DFT results

formula & space group & theory & result \\
\hline
Ag₂InAl & Pmm2 & DFT-r2SCAN & unscreened free-electron (Drude) plasma energy 7.26 eV; minimum unscreened plasma energy over polarizations 6.29 eV; lowest plasmon frequency 11.12 eV; plasmonic quality factor −ε_1/ε_2 at 633 nm 0.94; absorptance averaged over the solar spectrum in the opaque limit 23 %; daylight transmission at 10 nm thickness 18 % \\
BaCa₂Al & P4/mmm & DFT-r2SCAN & unscreened free-electron (Drude) plasma energy 3.27 eV; minimum unscreened plasma energy over polarizations 1.12 eV; lowest plasmon frequency 8.80 eV; plasmonic quality factor −ε_1/ε_2 at 633 nm 0.49; absorptance averaged over the solar spectrum in the opaque limit 41 %; daylight transmission at 10 nm thickness 42 % \\
Sr2Mg6Zn & C2/m & DFT-r2SCAN & unscreened free-electron (Drude) plasma energy 4.16 eV; minimum unscreened plasma energy over polarizations 3.90 eV; lowest plasmon frequency 9.98 eV; plasmonic quality factor −ε_1/ε_2 at 633 nm 1.3; absorptance averaged over the solar spectrum in the opaque limit 23 %; daylight transmission at 10 nm thickness 34 % \\
MgRh2Sn & P4/mmm & DFT-r2SCAN & unscreened free-electron (Drude) plasma energy 3.66 eV; minimum unscreened plasma energy over polarizations 3.26 eV; lowest plasmon frequency 17.43 eV; absorptance averaged over the solar spectrum in the opaque limit 45 %; daylight transmission at 10 nm thickness 26 %; spectral width of the indefinite-permittivity range 0.00 eV \\